Computed values

r2SCAN run on WTi2Ge2Si4 (#12) finished: unit cell volume (18 atoms) = 260.7 Å³, volume per atom = 14.48 Å³
r2SCAN+rVV10 run on TiWC (R3m) finished: unit-cell volume (hexagonal axes) = 112.8 Å³, number of formula units Z = 3
SevenNet-0 (machine-learned potential) run on Zr6NiZn (#200) finished: unit cell volume (8 atoms) = 162.5 Å³
r2SCAN+rVV10 run on VW3S6Cl2 (P3m1) finished: conventional cell volume (Z = 1) = 222.6 Å³
HSE06 run on Sc4As3Se (Pm-3m) finished: volume of the unit cell = 162.3 Å³, number of atoms in the cell = 8
HSE06 run on CaSrSTe (#160) finished: cell volume (hexagonal axes) = 357.8 Å³, number of atoms in the cell = 12, volume per atom = 29.82 Å³
HSEsol+SOC run on Cs4Cu3Ag (#25) finished: volume of the conventional unit cell (8 atoms) = 315.9 Å³
PBEsol run on chalcopyrite cadmium germanium phosphide (#122) finished: cell volume = 353.9 Å³, number of atoms in the cell = 16
r2SCAN run on CdO (Pm-3n) finished: conventional cell volume (Z = 6) = 243.5 Å³
r2SCAN run on La2IO6Cl (#18) finished: unit cell volume (40 atoms) = 660.0 Å³
HSE06 run on sodium perruthenate (#88) finished: volume of the conventional unit cell (24 atoms) = 341.3 Å³
HSE06 run on Cs2CaCd2S4 (C2/m) finished: unit cell volume (Z = 2) = 531.7 Å³, volume per atom = 29.54 Å³